Calculations on MoCrNi2 in P4/mmm with GGA-PBE (remark: doubtful) yield a conventional cell volume (Z = 1) of 48.84 Å³. With GGA-PBE, we obtain for SnGeC2Si8 in Cm a conventional cell volume of 427.5 Å³ and a number of formula units Z of 2. Calculations on Be2Zn5S5Se2 in R3m with PET-OMat-S (machine-learned potential) yield a conventional cell volume (hexagonal axes) of 818.3 Å³ and a number of formula units Z of 3. With r2SCAN meta-GGA, we obtain for cubic Ru₄V₃Mg in Im3̄m, cubic a conventional cell volume of 216.3 Å³ and a number of formula units Z of 2. Calculations on MnNi2Ge2 in Cmcm with GGA-PBE yield a conventional cell volume of 284.5 Å³ and a number of atoms in the cell of 20. With GGA-PBE, we obtain for triclinic Ge₂SnSiO₈ in P1̄, triclinic a conventional cell volume of 119.4 Å³ and a number of formula units Z of 1. With PET-OMat-S (machine-learned potential), we obtain for Sc2AlN3 in P-3m1 a conventional cell volume of 63.00 Å³ and a number of formula units Z of 1. Calculations on cubic BiGaMg in F4̄3m, cubic with TM yield a conventional cell volume (12 atoms) of 312.1 Å³.